monoclinic Na$_2$ZrSe$_3$ [C2/m, No. 12], at T = 300 K / r2SCAN / phonon frequency at 50% of cumulative κ$_{lat}$ (grain size 100 nm): 50 cm-1 / phonon frequency at 90% of cumulative κ$_{lat}$ (grain size 100 nm): 121 cm-1
MnPd3O8 [R-3m], at 300 K / r2SCAN / phonon frequency at 50% of cumulative κ$_{lat}$ (grain size 100 nm): 125 cm-1 / phonon frequency at 90% of cumulative κ$_{lat}$ (grain size 100 nm): 271 cm-1
cubic TiMnIrSi [F$\bar{4}$3m, No. 216], at T = 600 K / r2SCAN / phonon frequency at 50% of cumulative κ$_{lat}$ (grain size 100 nm): 109 cm-1 / phonon frequency at 90% of cumulative κ$_{lat}$ (grain size 100 nm): 303 cm-1
hexagonal RbPbIO$_6$ [P6$_3$22, No. 182], at T = 300 K / r2SCAN / phonon frequency at 50% of cumulative κ$_{lat}$ (grain size 100 nm): 47 cm-1 / phonon frequency at 90% of cumulative κ$_{lat}$ (grain size 100 nm): 166 cm-1
triclinic V$_4$O$_7$F$_5$ [P1, No. 1], at T = 300 K / r²SCAN+U / phonon frequency at 50% of cumulative κ$_{lat}$ (grain size 100 nm): 97 cm-1 / phonon frequency at 90% of cumulative κ$_{lat}$ (grain size 100 nm): 246 cm-1
tetragonal TlInSe$_2$ [I4/mcm, No. 140], at T = 300 K / r²SCAN+rVV10 / phonon frequency at 50% of cumulative κ$_{lat}$ (grain size 100 nm): 49 cm-1 / phonon frequency at 90% of cumulative κ$_{lat}$ (grain size 100 nm): 162 cm-1
A15 Cr, at T = 600 K / r2SCAN / phonon frequency at 50% of cumulative κ$_{lat}$ (grain size 100 nm): 185 cm-1 / phonon frequency at 90% of cumulative κ$_{lat}$ (grain size 100 nm): 277 cm-1